Computed values

Crystal, Theory, Remark, S_vib at room temperature [k_B per atom], E_ZPE [meV/atom]
a-Zr₀.₃₇La₀.₃₁Al₀.₂₅Nb₀.₀₇O₁.₇₅₅, r²SCAN+rVV10, a learned potential made the glass, 2.37, 68.4
amorphous Co61B20P19, r²SCAN, a learned potential made the glass, 2.71, 55.0
a-Nb₀.₆₁Si₀.₃₉O₂.₃₀₅, r²SCAN+rVV10, a learned potential made the glass; the cells have voids, 2.14, 83.6
amorphous Zr₀.₇₈Ni₀.₂₂ alloy, r²SCAN, a learned potential made the glass, 4.65, 25.1
a-Y₀.₅Si₀.₂₉Zr₀.₂₁O₁.₇₅, r²SCAN+rVV10, a learned potential made the glass, 2.23, 75.5
a-In₀.₈₅Ge₀.₁₅O₁.₅₇₅, r²SCAN+rVV10, a learned potential made the glass, 2.63, 63.1
"a-C–H (67 at.% C and 33 at.% H, mass density 2.654 g cm⁻³)", r²SCAN+rVV10, a learned potential made the glass; the glass is under strong stress, 0.378, 229
a-Sn₀.₅₄Ga₀.₂₃In₀.₁₄Zn₀.₀₉O₁.₇₂₅, r²SCAN+rVV10, a learned potential made the glass, 2.42, 67.5
a-Zn₀.₆₇Ga₀.₂₆In₀.₀₇O₁.₁₆, r²SCAN+rVV10, a learned potential made the glass, 2.73, 61.3
"a-AlYOxNy (Al:Y = 53:47, O:N = 61:39)", r²SCAN+rVV10, a learned potential made the glass, 2.07, 76.4
amorphous Ge54Si26Ti20 oxide, r²SCAN+rVV10, a learned potential made the glass, 2.14, 85.0
"a-SiMgOxNy (Si:Mg = 65:35, O:N = 44:56)", r²SCAN+rVV10, a learned potential made the glass, 1.53, 98.9
amorphous Al59Li34Si7 oxide, r²SCAN+rVV10, a learned potential made the glass, 1.72, 88.3
a-As₀.₁₆P₀.₀₅Se₀.₇₉, r²SCAN+rVV10, a learned potential made the glass, 5.15, 26.5
a-La₀.₇₄Al₀.₁₅Zr₀.₀₆Hf₀.₀₅O₁.₅₅₅, r²SCAN+rVV10, a learned potential made the glass, 2.92, 56.2
amorphous Co66B27Fe7, r²SCAN, a learned potential made the glass, 2.78, 53.8
amorphous Si29Ag8S63, r²SCAN+rVV10, a learned potential made the glass, 3.28, 51.6
"a-SiCaOxNy (Si:Ca = 62:38, O:N = 78:22)", r²SCAN+rVV10, a learned potential made the glass, 1.90, 91.0
a-Si₀.₆₂Al₀.₃₈O₁.₈₁, r²SCAN+rVV10, a learned potential made the glass, 1.72, 99.7
amorphous Zn51Ge30W19 oxide, r²SCAN+rVV10, a learned potential made the glass, 2.60, 69.9
a-B₀.₅₈Si₀.₂₇Al₀.₁₅O₁.₆₃₅, r²SCAN+rVV10, a learned potential made the glass, 1.68, 117
amorphous Si62H22B16 at 1.981 g/cm³, r²SCAN+rVV10, a learned potential made the glass, 1.96, 101
amorphous Fe₀.₃₉Co₀.₃₁B₀.₃ alloy, r²SCAN, a learned potential made the glass, 2.71, 55.6
a-Si₀.₂₃As₀.₁₁Te₀.₀₈Se₀.₅₈, r²SCAN+rVV10, a learned potential made the glass, 4.53, 35.0